First-principles data

Formula, Space group, System, Theory, Remark, Result
BeTe, F-43m, -, r2SCAN meta-GGA, -, Fröhlich effective mass for holes 0.47 m_0; electron effective mass in the Fröhlich model 0.43 m_0
Fr4CmO4, C2/m, -, r²SCAN+rVV10, -, "m*h,b 2.6 m_0; hole effective mass mh* at 2° from [100] 24 m_0"
DyMnO₃, P6₃cm, -, HSE06 hybrid DFT, 4f moments left out, magnitude of the largest Mn magnetic moment within atomic spheres 3.26 μB
ilmenite-type LiNbO3, R-3, Li on Nb's site, HSE06 hybrid DFT, -, (-/4-) CTL above the VBM 2.34 eV; (-/4-) CTL below the CBM 3.16 eV
SrMgCuZn₂, Imm2, -, r2SCAN meta-GGA, -, average volume of strontium atoms by Bader partitioning 19.7 Å³; average volume of magnesium atoms by Bader partitioning 8.3 Å³; average volume of copper atoms by Bader partitioning 25.6 Å³; average volume of zinc atoms by Bader partitioning 25.5 Å³
Ti₃RuO₈, Immm, "neutral oxygen vacancy, site 8m at 0.24 0 0.2, O-rich", r2SCAN meta-GGA, -, E_f 3.68 eV
Ga₆N₂P₃As, P3m1, +2% biaxial strain in the (0001) plane, HSE06 hybrid DFT, -, density of electronic states g(E) within roughly 0.4 eV on either side of the Fermi level 0.033 states/eV per atom; E(ε) − E(0) 8.900 meV atom⁻¹; avg. in-plane stress (+ = tension) 3.936 GPa
KTaP₂O₆(P₂O₇), P2₁2₁2₁, "thulium substitutional on potassium, in the growth that favours it most", r²SCAN with HSE06 band edges, further charges may be stable, E_form at the VBM (q = +2) -6.63 eV; E_form at the VBM (q = +1) -2.84 eV
Ba₂SnBiSb, Pmmn, -, r²SCAN+rVV10, -, average Ba Bader charge 1.24 e; average Sn Bader charge -0.79 e; average Bi Bader charge -0.52 e; average Sb Bader charge -1.17 e
FeSi(100) [P2₁3] grown on HgCdTe₂(001) [P4̄m2] [zincblende (100)], -, -, r²SCAN+rVV10, -, d_min (film–substrate) 2.53 Å
Cu₃AgSi₂S₂Se₄, P1, -, MS0, doubtful: it includes the strain energy of another functional's geometry, mixing energy relative to Cu₂SiSSe₂ and Ag₂SiSSe₂ in the Cmc21 structure 8.016 meV atom⁻¹
breathing pyrochlore CuGaCr₄S₈, -, -, r²SCAN with spin–orbit coupling, -, anisotropy constant K -0.049 MJ/m³; magnetocrystalline anisotropy energy -0.019 meV per magnetic atom
YFeCo2, R-3m, -, r²SCAN with spin–orbit coupling, -, spin part of the magnetisation 0.95 T
K₂SrP₂O₆, C2/m, at 300 K, r2SCAN meta-GGA, -, frequency below which phonons contribute 90% of κL 523 cm⁻¹
Pd7BiP2, I4/mmm, -, r2SCAN meta-GGA, -, compression modulus 152 GPa
Pu₂VCl₈, C2/m, -, r²SCAN+U+rVV10, -, V–Cl nearest-neighbor distance 2.49 Å; Pu–Cl nearest-neighbor distance 2.70 Å
In₄Te₃, Pnnm, electron transport, r²SCAN with spin–orbit coupling, "The undoped crystal's own electrons and holes change the coefficient by 10 μV/K or more up to 10¹⁸ per cm³ at 600 K and up to 10¹⁹ at 900 K, and the second set's often at heavier doping and lower temperature too. Those values hang on the gap, and on giving electrons and holes the same relaxation time. r2SCAN usually makes a gap too narrow. HSE06 gives these bands a gap of 0.44 eV", maximum power factor per unit relaxation time (PF/τ) for Seebeck magnitudes ≥ 100 μV/K at 300 K 8.8 ×10¹⁰ W/(m K² s)
Ca₂Sc₂Si₂O, I4/mmm, at 300 K, r2SCAN meta-GGA, -, median phonon mean free path for heat conduction 47 nm; median group velocity of heat-carrying phonons 4.0 km s⁻¹; thermal-conductivity-weighted median phonon lifetime 9.5 ps
HfNb₄C₄N, I4/mmm, -, r2SCAN meta-GGA, -, "r2SCAN square-wire resistivity ρ (w = 8 nm, T = 300 K) 38.5 micro-ohm cm"
Y₂AgGe, Amm2, -, r2SCAN meta-GGA, -, yttrium 4d density of states at the Fermi energy per eV per yttrium atom 0.66; silver 4d density of states at the Fermi energy per eV per silver atom 0.052; germanium 4s density of states at the Fermi energy per eV per germanium atom 0.007; germanium 4p density of states at the Fermi energy per eV per germanium atom 0.095
Tl2HgGeTe4, I-42m, -, r²SCAN with spin–orbit coupling, "The undoped crystal's own electrons and holes change the coefficient by 10 μV/K or more up to 10¹⁹ per cm³ at 300 K, up to 10²⁰ at 600 K and up to 10²⁰ at 900 K, and the second set's often at heavier doping and lower temperature too. Those values, of which some even have their sign reversed, hang on the gap, and on giving electrons and holes the same relaxation time. r2SCAN usually makes a gap too narrow. HSE06 gives these bands a gap of 0.32 eV", "S (undoped, τ ∝ 1/DOS, 300 K) -212 μV K⁻¹; S (undoped, τ ∝ 1/DOS, 600 K) -143 μV K⁻¹; S (undoped, τ ∝ 1/DOS, 900 K) -112 μV K⁻¹"
chalcopyrite CuBS₂, -, -, r2SCAN meta-GGA, -, lowest zone-centre optic mode frequency (negative when imaginary) 103.8 cm⁻¹; lattice thermal conductivity (κxx + κyy + κzz)/3 at 300 K 11.93 W m⁻¹ K⁻¹; phonon thermal conductivity κph in the plane normal to c at 300 K 11.31 W m⁻¹ K⁻¹; phonon thermal conductivity along the c-axis at 300 K 13.18 W m⁻¹ K⁻¹; orientation-averaged phonon thermal conductivity at 300 K for isotopically pure material 12.10 W m⁻¹ K⁻¹
InSb2Se4Br, C2/m, -, PBE0, -, enthalpy of formation -0.47 eV atom⁻¹
Ge₂Nb₂O₇, P2₁, -, r²SCAN shifted to the HSE06 gap, -, static refractive index n(0) 2.30; ion-clamped dielectric constant 5.28; n(589 nm) 2.42; static electronic birefringence 0.112; optical birefringence at 589 nm 0.137; direct absorption edge (α = 1 μm⁻¹) 3.06 eV